First-principles data

GGA-PBEsol predicts that SrPbP (space group P4/nmm) (under an applied pressure of 1.5 GPa) has a lowest optical phonon at the zone centre (negative if imaginary) of 39.18 cm⁻¹.
r²SCAN gives AlGa3N2As2 (space group P3m1) a lowest optical phonon at the zone centre (negative if imaginary) of 55.26 cm⁻¹.
EAM (force field) gives Ag3Cu (space group Pm-3m) a lowest optical phonon at the zone centre (negative if imaginary) of 112.7 cm⁻¹.
GGA-PBEsol gives Sc4Nb3Se (space group Cmmm) a lowest optical phonon at the zone centre (negative if imaginary) of -74.36 cm⁻¹.
LDA gives Mg2Zn2S3Te (space group P3m1) a lowest optical phonon at the zone centre (negative if imaginary) of 36.07 cm⁻¹.
GGA-PBEsol gives geversite (PtSb2) a lowest optical phonon at the zone centre (negative if imaginary) of 74.02 cm⁻¹.
HSE predicts that NbMoGa6 (space group P4/mmm) has a lowest optical phonon at the zone centre (negative if imaginary) of 92.94 cm⁻¹.
HSE06+D3 gives HgAlSBr (space group P3m1) a lowest optical phonon at the zone centre (negative if imaginary) of 15.01 cm⁻¹.